DFT results

* zinc tantalate (Imm2), hole transport: HSE06 + SOC S at carrier concentration 1e+18 cm⁻³ and T = 600 K 727 μV/K, S at carrier concentration 1e+19 cm⁻³ and T = 600 K 529 μV/K, S at carrier concentration 1e+20 cm⁻³ and T = 600 K 332 μV/K, S at carrier concentration 1e+21 cm⁻³ and T = 600 K 145 μV/K
* Sc4Ir2Al (R-3m): DFT (r2SCAN) B0 119 GPa
* Ta5GaAlSn (Fmmm): DFT (r2SCAN) mean ε2 over 800–2500 nm (interband only, no Drude term) 33
* Rb2LiNp3O12 (R-3m): DFT (r2SCAN) Vzz(Rb) 0.80 ×10²¹ V/m², electric field gradient asymmetry η at the rubidium nucleus 0.00, absolute value of eQV_zz/h at the rubidium nucleus 2.58 MHz, highest Rb NQR frequency 1.29 MHz, Vzz(Li) 0.034 ×10²¹ V/m², electric field gradient asymmetry η at the lithium nucleus 0.00
* SrInNbO5 (C2/c): DFT (r2SCAN) calculated density 5.21 g/cm^3
* AgNi2VS4 (P-42m), at T = 300 K: DFT (r2SCAN) 50% thermal conductivity accumulation frequency at 100 nm grain size 35 cm-1, 90% thermal conductivity accumulation frequency at 100 nm grain size 96 cm-1
* tetragonal Sn(100)/cubic ZnTe(110) Schottky contact: r²SCAN+rVV10 with HSE06 band edges (remark: this method failed a lab check: a barrier's change between two metals on one substrate) barrier height ΦBn 1.33 eV, barrier height ΦBp 0.70 eV
* C7H3BrFNO3 (P21): r²SCAN+rVV10 N 2p PDOS per atom integrated over occupied states 1.8, centroid of the occupied N 2p PDOS (E_VBM = 0) -7.68 eV, Br 4p PDOS per atom integrated over occupied states 4.9, centroid of the occupied Br 4p PDOS (E_VBM = 0) -2.12 eV, F 2p PDOS per atom integrated over occupied states 5.3, centroid of the occupied F 2p PDOS (E_VBM = 0) -5.95 eV
* Ca2Ga2O5 (Ima2), (001) in-plane biaxial strain of +1%: DFT-PBEsol electron band mass 0.30 m0
* NbWZn4 (F-43m): DFT (r2SCAN) Fermi-level density of states g(EF) in the presence of SOC 0.39 per eV per atom, cohesive energy Ec including the spin-orbit interaction 3.39 eV/atom
* K2UCl5 (Pnma): r²SCAN+U VB1–VB2 splitting in the spin channel of the VBM 0.00 eV, separation of the valence-band edges of the two spin channels 2.93 eV
* aluminium phosphate (I-4): HSE06+BSE binding energy of the first direct exciton 1.524 eV, refractive index at λ = 589 nm from the Bethe–Salpeter equation 1.481; vs experiment: AlPO4 (berlinite): refractive index 1.529 (at 589 nm, single tabulated index)